Simulation summary

ordered ZrSiSe0.5S0.5 (space group P4mm, tetragonal) was studied in r2SCAN, where its volume of the unit cell equals 108.7 Å³ and its number of atoms in the cell equals 6. Sc2SbBi (space group R-3m, rhombohedral) was studied in PBEsol, where its volume of the unit cell (hexagonal axes, 12 atoms) equals 303.5 Å³ and its volume per atom equals 25.30 Å³. LaRhBC (space group P4/nmm, tetragonal) was studied in TM, where its unit cell volume (Z = 2) equals 116.5 Å³. NaLiTiF6 (space group P312, trigonal) was studied in MS0, where its unit cell volume (9 atoms) equals 102.1 Å³. Ir2AlInO8 (space group P-1, triclinic) was studied in PBEsol, where its unit cell volume equals 129.6 Å³, its number of formula units Z equals 1 and its volume per atom equals 10.80 Å³. Cu2Si (space group P4/nmm) was studied in PET-OMat-S (machine-learned potential), where its conventional cell volume equals 77.45 Å³ and its number of atoms in the cell equals 6. In3Ga3Te5Se (space group Pm, monoclinic) was studied in SevenNet-l3i5 (machine-learned potential), where its unit cell volume equals 338.3 Å³ and its number of atoms in the cell equals 12. Within PBEsol, MgCdZn4O6 (space group Cm, monoclinic) is found to have a unit cell volume of 300.3 Å³ and a number of atoms in the cell of 24.